- CaRh₂In intermetallic in P4/mmm: DFT-r2SCAN energy above hull (E_hull) 53 meV atom⁻¹, cohesive energy 4.33 eV/atom, total density of states (TDOS) at E_F 0.39 per eV per atom, bare Sommerfeld coefficient 3.68 mJ/(mol K²), ρ_calc 8.55 g/cc